Simulation summary

Q: What does r2SCAN+U give for Ti8O13 (space group R-3, no. 148)?
A: The net magnetic moment μ is 0.00 μB/atom.

Q: What does r2SCAN meta-GGA give for Zn2Hg2CdS5 (space group R3m, no. 160)?
A: The effective mass of electrons is 0.11 m_0.